Simulation summary

ordered Mg0.25Cd0.75S (No. 160); PET-MAD-S 1.6 (machine-learned potential); mean atomic volume: 24.7 A^3/atom
Ni3Se4 (trinickel tetraselenide) (No. 2); r2SCAN meta-GGA; E_form: -0.32 eV per atom
Ba2Cu2Te2S (C2/m); r2SCAN+rVV10; rate of change of the band gap with pressure: -21.9 meV/GPa; calculated derivative of the band gap with respect to ln V: 1.02 eV; calculated dE_g^dir/d ln V: 0.68 eV; bulk modulus under hydrostatic loading: 46.3 GPa
Sr3Sc2O7 (I4/mmm); HSE06 hybrid DFT; calculated energy band gap: 0.00 eV
SrLaCu2P2 (P-3m1); DFT (PBEsol); E_form: -0.96 eV per atom
Hf4S8Sn (No. 166); r2SCAN meta-GGA; minimum hafnium–sulfur bond distance d_min: 2.54 Å; minimum tin–sulfur bond distance d_min: 2.84 Å
MnRhZn6 (No. 187); r2SCAN meta-GGA; magnetic moment at the Mn site: 3.66 μB; magnetic moment at the Rh site: 0.06 μB
monoclinic zirconia (No. 14), complex formed by a vacancy on the oxygen sublattice and nitrogen on the oxygen site; HSE06 hybrid DFT (remark: shallow levels aren't counted); min. stable charge state: -1 e
ordered AgGa0.5Al0.5O2 (No. 164), hole transport; HSE06 + SOC; maximum PF/τ at room temperature: 49 ×10¹⁰ W/(m K² s); maximum PF/τ at 600 K: 81 ×10¹⁰ W/(m K² s); maximum PF/τ at 900 K: 110 ×10¹⁰ W/(m K² s)
Ir3Nb2 (No. 71); DFT (PBEsol); lowest ω_opt(Γ) (< 0 if imaginary): 88.69 cm⁻¹
AsHfN (No. 129); PET-MAD-S 1.6 (machine-learned potential); mean atomic volume: 16.7 A^3/atom
Ni3CdN (Pm-3m), (100) surface, ending in NiCd over Ni2N; r2SCAN meta-GGA; workfunction: 4.42 eV
NbPt9Zn2 (P4/mmm); r2SCAN meta-GGA; unscreened plasma energy of the conduction electrons: 4.08 eV; minimum Drude plasma frequency over polarization directions: 3.52 eV; solar energy absorption of an opaque layer: 37 %; VLT (10 nm film): 10 %; width of the energy range where the principal components of Re ε differ in sign: 0.00 eV; average interband dielectric loss factor ε″ over the 800–2500 nm band: 39
ClI4Np (No. 87); r2SCAN+rVV10; Bader volume averaged over Np sites: 19.8 Å^3; Bader volume averaged over I sites: 48.4 Å^3; Bader volume averaged over Cl sites: 31.9 Å^3
AuSiSr2 (No. 11); r2SCAN meta-GGA; DOS(E_F): 0.54 per eV per atom
Ge3PtTe4Y8 (No. 166); r2SCAN+rVV10; wavelength of the dip in R(λ): 510 nm; reflectance at the dip minimum: 32 %
SiTa5(001) surface (No. 65), Ta2Si-terminated, with 3 Ta beneath; r2SCAN meta-GGA; workfunction: 3.59 eV
SeS2 (P1); r2SCAN+rVV10; m_e* at 11° from c: 0.52 m₀; electron effective mass at 17° from the b axis: 3.4 m₀; m_e* (13° from a*): 8.9 m₀
CaPtGeSi2 (I4mm); r2SCAN meta-GGA; lightness in the CIE L*a*b* color space: 75; color coordinate a*: 4; color parameter b*: -3; C*: 5
Pt2Ni2GeSi (P4mm); r2SCAN meta-GGA; mean atomic volume: 13.1 A^3/atom
LiDyTe2 (R-3m); r2SCAN+rVV10; mean atomic volume: 28.2 A^3/atom
ordered Mo0.25W0.75Te2 (No. 8); r2SCAN+D3(BJ); electronic DOS in a window of about ±0.4 eV centered on the Fermi energy: 0.238 states/eV per atom; total energy with respect to the Pm-ordered phase: -0.339 meV/atom
In4Rh5Ta (No. 123); r2SCAN meta-GGA; lightness in the CIE L*a*b* color space: 76; color coordinate a*: -1; color parameter b*: 4; C*: 4
Ag2BGaS4 (No. 82); r2SCAN meta-GGA; donor level depth E_C − E_D (hydrogenic model): 36.1 meV; effective donor Bohr radius a_D: 21.3 Å; effective static dielectric constant seen by a point charge: 9.4
Ag2GeHgS2Te2 (No. 5), fluorine on the tellurium site; r2SCAN+rVV10 with HSE06 band edges; (1+/0) defect level above the top of the valence band: 0.85 eV; (1+/0) defect level below the bottom of the conduction band: 0.01 eV
Cd3BeS4 (P-43m), at 300 K; r2SCAN meta-GGA; median mean free path (MFP) of heat-conducting phonons: 110 nm; median phonon group velocity (heat-carrying modes): 2.2 km/s; median phonon lifetime (heat-carrying modes): 38 ps
Fr2H3Rb (No. 139), -2% biaxial strain parallel to (100); DFT (PBEsol); lowest ω_opt(Γ) (< 0 if imaginary): 22.91 cm⁻¹; ε_∞ (isotropic average): 3.642; zero-frequency electronic refractive index (directional average): 1.908
GaMoO6Sc (No. 102); r2SCAN meta-GGA; n(Sc 3d) per atom summed over filled states: 1.1; centroid of the occupied Sc 3d PDOS (E_VBM = 0): -3.08 eV; n(Ga 4s) per atom summed over filled states: 0.5; centroid of the occupied Ga 4s PDOS (E_VBM = 0): -6.24 eV; n(Ga 4p) per atom summed over filled states: 0.7; centroid of the occupied Ga 4p PDOS (E_VBM = 0): -4.31 eV
Ca2Ge3HfPt4 (No. 115); r2SCAN meta-GGA; resistivity–mean free path product along the worst axis: 23.4 ×10⁻¹⁶ Ω m²
Co4Ni (Immm); MEAM (force field); mean atomic volume: 11.0 A^3/atom
C12H9NO3S2 (No. 2); r2SCAN+rVV10 shifted to the HSE06 gap; 589 nm refractive index along an indicatrix axis inclined at 22° to a: 1.60; 589 nm refractive index along an indicatrix axis inclined at 32° to b: 2.20; n (λ = 589 nm, E at 55° to c): 2.37
ordered Mg0.2Hg0.4Zn0.4Te(100) surface (No. 119), 6.7 Å thick film; HSEsol; VBM depth below vacuum: 5.46 eV